First-principles data

magnesium vanadium oxide (MgVO2) (P2/c)
functional: HSE06
theoretical least direct gap: 3.38 eV

SScSeTl (R3m)
functional: HSE06
theoretical least direct gap: 2.47 eV
theoretical band gap with spin-orbit coupling: 0.99 eV
theoretical least direct gap with spin-orbit coupling: 2.43 eV

barium manganese arsenide (Ba2MnAs2) (Ibam)
functional: HSE06
theoretical least direct gap: 1.23 eV

lithium neptunium tin chloride (LiNpSnCl6) (P-31c)
functional: HSE06
theoretical least direct gap: 3.47 eV

InGa2N3 (Cmc21)
functional: HSE06
theoretical least direct gap: 2.19 eV
density: 6.52 g/cm³

AsLaO3 (P21/c)
functional: r2SCAN
theoretical least direct gap: 3.95 eV

rubidium promethium fluoride (Rb3PmF6) (P21/c)
functional: HSE06
remark: 4f levels left out
theoretical least direct gap: 8.30 eV

P3SiW (R-3m)
functional: rev-vdW-DF2
theoretical least direct gap: 0.75 eV

C3LaLi3N6 (R3c)
functional: HSE06
theoretical least direct gap: 4.90 eV

strontium cadmium gallium oxide (SrCdGa4O8) (Imm2)
functional: HSE06
theoretical least direct gap: 4.04 eV
theoretical band gap with spin-orbit coupling: 3.95 eV

FeHIn2O5 (P3m1)
functional: HSE06
theoretical least direct gap: 3.24 eV

cesium tin sulfide (Cs4SnS4) (P42/nmc)
functional: HSE06
theoretical least direct gap: 3.51 eV
theoretical band gap with spin-orbit coupling: 3.47 eV
theoretical least direct gap with spin-orbit coupling: 3.47 eV

rubidium vanadium oxide (Rb2VO3) (Cmce)
functional: r2SCANh
theoretical least direct gap: 2.04 eV
density: 3.86 g/cm³
energy above competing phases: 47 meV/atom

C12H13N5O2S (P-1)
functional: r2SCAN+rVV10
theoretical least direct gap: 3.19 eV

RbCr3O8 (C2/m)
functional: GW (G₀W₀@r2SCAN)
theoretical least direct gap: 2.91 eV
quasiparticle weight at valence top: 0.67
quasiparticle weight at conduction bottom: 0.69

C13H14AgClN2O4S2 (P-1)
functional: r2SCAN+rVV10
theoretical least direct gap: 2.73 eV